Simulation summary

## Pd2Au4Bi3 (space group C2/m)
DFT (r2SCAN) results
plasma frequency: 5.38 eV
rms Fermi velocity: 8.01 ×10⁵ m/s
resistivity times mean free path: 14.5 ×10⁻¹⁶ Ω m²
lowest plasma frequency: 5.14 eV
highest plasma frequency: 5.68 eV
resistivity times mean free path along best axis: 13.2 ×10⁻¹⁶ Ω m²

## Cu₂O₃ (space group Cmmm)
DFT (r2SCAN) results
plasma frequency: 2.30 eV
rms Fermi velocity: 3.08 ×10⁵ m/s
resistivity times mean free path: 31.7 ×10⁻¹⁶ Ω m²
lowest plasma frequency: 1.15 eV
highest plasma frequency: 3.40 eV
resistivity times mean free path along best axis: 16.0 ×10⁻¹⁶ Ω m²

## LaMgAuGa₂ (space group Imm2)
DFT (r2SCAN) results
plasma frequency: 4.47 eV
rms Fermi velocity: 6.39 ×10⁵ m/s
resistivity times mean free path: 16.4 ×10⁻¹⁶ Ω m²
lowest plasma frequency: 4.16 eV
highest plasma frequency: 4.70 eV
resistivity times mean free path along best axis: 14.2 ×10⁻¹⁶ Ω m²

## Mg6AuGa2 (space group P-62m)
DFT (r2SCAN) results
plasma frequency: 5.18 eV
rms Fermi velocity: 7.73 ×10⁵ m/s
resistivity times mean free path: 15.4 ×10⁻¹⁶ Ω m²
lowest plasma frequency: 4.67 eV
highest plasma frequency: 6.09 eV
resistivity times mean free path along best axis: 12.5 ×10⁻¹⁶ Ω m²

## Zr3Ir4 (space group R-3)
DFT (r2SCAN) results
plasma frequency: 2.88 eV
rms Fermi velocity: 2.89 ×10⁵ m/s
resistivity times mean free path: 18.3 ×10⁻¹⁶ Ω m²
lowest plasma frequency: 2.74 eV
highest plasma frequency: 3.14 eV
resistivity times mean free path along best axis: 16.5 ×10⁻¹⁶ Ω m²

## Ba₃SrPt₂O₉ (space group P3̄m1)
DFT (r2SCAN) results
plasma frequency: 1.28 eV
rms Fermi velocity: 1.31 ×10⁵ m/s
resistivity times mean free path: 41.8 ×10⁻¹⁶ Ω m²
lowest plasma frequency: 1.27 eV
highest plasma frequency: 1.31 eV
resistivity times mean free path along best axis: 37.5 ×10⁻¹⁶ Ω m²

## La₄Rh₃Pd (space group Pmm2)
DFT (r2SCAN) results
plasma frequency: 3.72 eV
rms Fermi velocity: 5.73 ×10⁵ m/s
resistivity times mean free path: 20.9 ×10⁻¹⁶ Ω m²
lowest plasma frequency: 3.58 eV
highest plasma frequency: 3.93 eV
resistivity times mean free path along best axis: 18.9 ×10⁻¹⁶ Ω m²

## BaLa₄Al₅ (space group P4/mmm)
DFT (r2SCAN) results
plasma frequency: 3.03 eV
rms Fermi velocity: 4.99 ×10⁵ m/s
resistivity times mean free path: 32.3 ×10⁻¹⁶ Ω m²
lowest plasma frequency: 2.34 eV
highest plasma frequency: 3.32 eV
resistivity times mean free path along best axis: 24.4 ×10⁻¹⁶ Ω m²

## Hf3NbZn12 (space group P4/mmm)
DFT (r2SCAN) results
plasma frequency: 4.18 eV
rms Fermi velocity: 4.41 ×10⁵ m/s
resistivity times mean free path: 13.9 ×10⁻¹⁶ Ω m²
lowest plasma frequency: 3.62 eV
highest plasma frequency: 4.44 eV
resistivity times mean free path along best axis: 12.0 ×10⁻¹⁶ Ω m²

## MnFeCuGe₂ (space group Pmma)
DFT (r2SCAN) results
plasma frequency: 4.30 eV
rms Fermi velocity: 4.68 ×10⁵ m/s
resistivity times mean free path: 14.9 ×10⁻¹⁶ Ω m²
lowest plasma frequency: 3.49 eV
highest plasma frequency: 5.25 eV
resistivity times mean free path along best axis: 10.8 ×10⁻¹⁶ Ω m²

## MnAu6Al2 (space group C2/m)
DFT (r2SCAN) results
plasma frequency: 4.63 eV
rms Fermi velocity: 7.47 ×10⁵ m/s
resistivity times mean free path: 18.4 ×10⁻¹⁶ Ω m²
lowest plasma frequency: 2.89 eV
highest plasma frequency: 5.91 eV
resistivity times mean free path along best axis: 11.7 ×10⁻¹⁶ Ω m²

## La₆BiO₁₂ (space group R3̄)
DFT (r2SCAN) results
plasma frequency: 0.66 eV
rms Fermi velocity: 0.66 ×10⁵ m/s
resistivity times mean free path: 83.0 ×10⁻¹⁶ Ω m²
lowest plasma frequency: 0.36 eV
highest plasma frequency: 0.76 eV
resistivity times mean free path along best axis: 62.7 ×10⁻¹⁶ Ω m²

## CaAu₂ (space group Imma)
DFT (r2SCAN) results
plasma frequency: 5.22 eV
rms Fermi velocity: 8.75 ×10⁵ m/s
resistivity times mean free path: 16.4 ×10⁻¹⁶ Ω m²
lowest plasma frequency: 4.50 eV
highest plasma frequency: 5.85 eV
resistivity times mean free path along best axis: 13.0 ×10⁻¹⁶ Ω m²

## MgIn4Ga4 (space group I4/mmm)
DFT (r2SCAN) results
plasma frequency: 8.14 eV
rms Fermi velocity: 11.7 ×10⁵ m/s
resistivity times mean free path: 9.32 ×10⁻¹⁶ Ω m²
lowest plasma frequency: 8.05 eV
highest plasma frequency: 8.31 eV
resistivity times mean free path along best axis: 8.78 ×10⁻¹⁶ Ω m²

## ZrTiB₄ (space group Immm)
DFT (r2SCAN) results
plasma frequency: 4.09 eV
rms Fermi velocity: 7.52 ×10⁵ m/s
resistivity times mean free path: 22.9 ×10⁻¹⁶ Ω m²
lowest plasma frequency: 4.00 eV
highest plasma frequency: 4.17 eV
resistivity times mean free path along best axis: 22.0 ×10⁻¹⁶ Ω m²

## LaSe₂ (space group I4/mmm)
r²SCAN+rVV10 results
plasma frequency: 4.73 eV
rms Fermi velocity: 12.1 ×10⁵ m/s
resistivity times mean free path: 26.6 ×10⁻¹⁶ Ω m²
lowest plasma frequency: 0.14 eV
highest plasma frequency: 5.79 eV
resistivity times mean free path along best axis: 17.7 ×10⁻¹⁶ Ω m²

## Sc5Ge2As (space group I4/mcm)
DFT (r2SCAN) results
plasma frequency: 2.08 eV
rms Fermi velocity: 2.08 ×10⁵ m/s
resistivity times mean free path: 26.2 ×10⁻¹⁶ Ω m²
lowest plasma frequency: 1.93 eV
highest plasma frequency: 2.15 eV
resistivity times mean free path along best axis: 24.9 ×10⁻¹⁶ Ω m²

## Y₇SiSe₅ (space group Cmcm)
DFT (r2SCAN) results
plasma frequency: 2.11 eV
rms Fermi velocity: 3.04 ×10⁵ m/s
resistivity times mean free path: 36.0 ×10⁻¹⁶ Ω m²
lowest plasma frequency: 1.83 eV
highest plasma frequency: 2.35 eV
resistivity times mean free path along best axis: 28.6 ×10⁻¹⁶ Ω m²

## Ba₃YTe₄ (space group P2/c)
r²SCAN+rVV10 results
plasma frequency: 2.69 eV
rms Fermi velocity: 5.75 ×10⁵ m/s
resistivity times mean free path: 40.0 ×10⁻¹⁶ Ω m²
lowest plasma frequency: 2.56 eV
highest plasma frequency: 2.87 eV
resistivity times mean free path along best axis: 35.7 ×10⁻¹⁶ Ω m²

## Ca8NiPd2 (space group Cm)
DFT (r2SCAN) results
plasma frequency: 2.50 eV
rms Fermi velocity: 4.02 ×10⁵ m/s
resistivity times mean free path: 33.4 ×10⁻¹⁶ Ω m²
lowest plasma frequency: 2.26 eV
highest plasma frequency: 2.67 eV
resistivity times mean free path along best axis: 28.2 ×10⁻¹⁶ Ω m²

## Zr3SnC2 (space group P63/mmc)
DFT (r2SCAN) results
plasma frequency: 4.27 eV
rms Fermi velocity: 6.27 ×10⁵ m/s
resistivity times mean free path: 18.5 ×10⁻¹⁶ Ω m²
lowest plasma frequency: 3.57 eV
highest plasma frequency: 4.59 eV
resistivity times mean free path along best axis: 16.7 ×10⁻¹⁶ Ω m²

## BaAuIn₅ (space group P4/mmm)
DFT (r2SCAN) results
plasma frequency: 5.22 eV
rms Fermi velocity: 8.10 ×10⁵ m/s
resistivity times mean free path: 15.8 ×10⁻¹⁶ Ω m²
lowest plasma frequency: 4.66 eV
highest plasma frequency: 5.48 eV
resistivity times mean free path along best axis: 14.6 ×10⁻¹⁶ Ω m²

## AgTe₂Se (space group I4/mmm)
r²SCAN+rVV10 results
plasma frequency: 6.82 eV
rms Fermi velocity: 10.9 ×10⁵ m/s
resistivity times mean free path: 12.8 ×10⁻¹⁶ Ω m²
lowest plasma frequency: 6.43 eV
highest plasma frequency: 7.01 eV
resistivity times mean free path along best axis: 11.7 ×10⁻¹⁶ Ω m²

## HfTiRh₂ (space group Fm3̄m)
DFT (r2SCAN) results
plasma frequency: 6.11 eV
rms Fermi velocity: 4.48 ×10⁵ m/s
resistivity times mean free path: 6.13 ×10⁻¹⁶ Ω m²

## Ga3Bi (space group P4mm)
DFT (r2SCAN) results
plasma frequency: 7.25 eV
rms Fermi velocity: 10.8 ×10⁵ m/s
resistivity times mean free path: 10.6 ×10⁻¹⁶ Ω m²
lowest plasma frequency: 6.37 eV
highest plasma frequency: 7.66 eV
resistivity times mean free path along best axis: 9.43 ×10⁻¹⁶ Ω m²

## La₃Pd₂Pt (space group Cmmm)
DFT (r2SCAN) results
plasma frequency: 4.73 eV
rms Fermi velocity: 5.30 ×10⁵ m/s
resistivity times mean free path: 12.3 ×10⁻¹⁶ Ω m²
lowest plasma frequency: 4.58 eV
highest plasma frequency: 4.94 eV
resistivity times mean free path along best axis: 11.6 ×10⁻¹⁶ Ω m²

## Hf3Nb2Ga3 (space group P63/mcm)
DFT (r2SCAN) results
plasma frequency: 2.51 eV
rms Fermi velocity: 3.41 ×10⁵ m/s
resistivity times mean free path: 32.1 ×10⁻¹⁶ Ω m²
lowest plasma frequency: 2.15 eV
highest plasma frequency: 3.11 eV
resistivity times mean free path along best axis: 26.1 ×10⁻¹⁶ Ω m²

## PdPtCuIn (space group I4̄m2)
DFT (r2SCAN) results
plasma frequency: 6.87 eV
rms Fermi velocity: 11.0 ×10⁵ m/s
resistivity times mean free path: 11.5 ×10⁻¹⁶ Ω m²
lowest plasma frequency: 5.92 eV
highest plasma frequency: 8.46 eV
resistivity times mean free path along best axis: 7.62 ×10⁻¹⁶ Ω m²

## YRhIr (space group Imma)
DFT (r2SCAN) results
plasma frequency: 2.97 eV
rms Fermi velocity: 3.52 ×10⁵ m/s
resistivity times mean free path: 21.0 ×10⁻¹⁶ Ω m²
lowest plasma frequency: 2.90 eV
highest plasma frequency: 3.04 eV
resistivity times mean free path along best axis: 19.9 ×10⁻¹⁶ Ω m²

## Ba₂AlGe₃ (space group Pmm2)
DFT (r2SCAN) results
plasma frequency: 3.67 eV
rms Fermi velocity: 5.68 ×10⁵ m/s
resistivity times mean free path: 21.7 ×10⁻¹⁶ Ω m²
lowest plasma frequency: 2.14 eV
highest plasma frequency: 4.57 eV
resistivity times mean free path along best axis: 14.3 ×10⁻¹⁶ Ω m²

## HfTi2NiPd3As4 (space group Pm)
DFT (r2SCAN) results
plasma frequency: 0.90 eV
rms Fermi velocity: 1.55 ×10⁵ m/s
resistivity times mean free path: 104 ×10⁻¹⁶ Ω m²
lowest plasma frequency: 0.76 eV
highest plasma frequency: 0.98 eV
resistivity times mean free path along best axis: 84.8 ×10⁻¹⁶ Ω m²

## ZrFeCo (space group Imma)
DFT (r2SCAN) results
plasma frequency: 3.49 eV
rms Fermi velocity: 3.06 ×10⁵ m/s
resistivity times mean free path: 13.3 ×10⁻¹⁶ Ω m²
lowest plasma frequency: 3.38 eV
highest plasma frequency: 3.64 eV
resistivity times mean free path along best axis: 12.7 ×10⁻¹⁶ Ω m²